Calculated properties

With DFT (r2SCAN), we obtain for Cr2Ca3O7 (Cmc2_1) a calculated band-gap energy of 0.43 eV.

With hybrid DFT (HSE06), we obtain for SnPdSr2 (Amm2) a calculated band-gap energy of 0.00 eV.

With HSE06+D3(BJ), we obtain for C8H18N2Te4 (C2/m) a calculated band-gap energy of 1.28 eV.

Calculations on PbCuPd2 (Pmmn) with r2SCAN-L yield a calculated band-gap energy of 0.00 eV.

Calculations on Ag2HgSiTeSe3 (Cm) with hybrid DFT (HSE06) yield a calculated band-gap energy of 0.81 eV.

With DD-RSH-CAM, we obtain for C20H14N2S6 (P2_1/c) a calculated band-gap energy of 2.53 eV.

Calculations on a freestanding sheet of HPbOI (C2/m) (N = 2 layers) with DFT-LDA yield a calculated band-gap energy of 2.03 eV.

With hybrid DFT (HSE06), we obtain for a (001) slab of AuRa2O3 (Immm) (slab thickness = 13.4 Å) a calculated band-gap energy of 0.00 eV.

With hybrid DFT (HSE06), we obtain for Li4Ra3As4 (Immm) a calculated band-gap energy of 0.65 eV.

With r2SCANh, we obtain for SnBaCl4 (P4/mmm) a calculated band-gap energy of 3.50 eV.

Calculations on Rh3Te4 (Fd-3m) with DFT (r2SCAN) yield a calculated band-gap energy of 0.00 eV. When Rh3Te4 (Cr3S4 type, C2/m) is measured, the band gap is 0 eV (metallic, no gap).

Calculations on Fr2Mg2Po3 (C2/m) with hybrid DFT (HSE06) yield a calculated band-gap energy of 1.35 eV.